r²SCAN run on Ba2 S3 (C2/c) finished: net moment = 0.00 μB/formula unit
r²SCAN run on O7 Re1 Y3 (C222_1) finished: net moment = 0.00 μB/formula unit
r²SCAN run on Fe1 Mn1 Si2 (P4/mmm) finished: net moment = 0.67 μB/formula unit
r²SCAN run on Al3 Be2 Mn2 Rh5 Se16 (P2/m) finished: net moment = 0.00 μB/formula unit
PBE run on Hf3 Pt1 (Cmcm) finished: net moment = 0.00 μB/formula unit
PBEsol+SOC run on AlB2-type erbium disilicide (remark: not the ground state) finished: net moment = 2.13 μB/formula unit
r²SCAN run on Co1 P1 Ta1 (Pnma) finished: net moment = 0.73 μB/formula unit
r²SCANh run on spinel cadmium chromium sulfide finished: net moment = 6.00 μB/formula unit
PBE+U run on Ca1 O14 P4 V2 (P-1) finished: net moment = 4.0 μB/formula unit
r²SCAN+rVV10 run on Cs3NaCd4Te6 (F222) finished: net moment = 0.00 μB/formula unit
r²SCAN run on Na2SiSe3 (C2/m) finished: net moment = 0.00 μB/formula unit
r²SCAN+rVV10 run on Ag2MgSnS4 (P2/m) finished: net moment = 0.00 μB/formula unit
r²SCAN run on Ac1 O3 V1 (Pm-3m) finished: net moment = 0.00 μB/formula unit
r²SCAN+U run on Al1 Cs1 O4 Ti1 (R-3m) finished: net moment = 0.00 μB/formula unit
r²SCAN run on Am2(CO3)2(C2O4)·2H2O (Amm2) finished: net moment = 6.00 μB/formula unit
r²SCAN run on Ag2 As2 O12 Si1 Th1 Zn2 (I4_1/acd) finished: net moment = 0.00 μB/formula unit
rVV10 run on gamma-titanium aluminide (P4/mmm) finished: net moment = 0.00 μB/formula unit
r²SCANh run on Ag8 N16 Nb1 P7 (C2) finished: net moment = 0.00 μB/formula unit
r²SCAN run on Y3AsS2 (I4/mmm) finished: net moment = 0.00 μB/formula unit
r²SCAN run on Fe4 Ni3 (R3m) (remark: another spin order may be lower) finished: net moment = 13.40 μB/formula unit
r²SCAN+rVV10 run on Cs1 Ni1 S2 (Immm) finished: net moment = 0.00 μB/formula unit
r²SCAN run on Ga1 Hf1 Mn6 Sn5 (P-6m2) finished: net moment = 0.00 μB/formula unit
r²SCAN run on LuCrO3 (R-3c) finished: net moment = 0.00 μB/formula unit
r²SCAN run on rutile tungsten dioxide finished: net moment = 0.00 μB/formula unit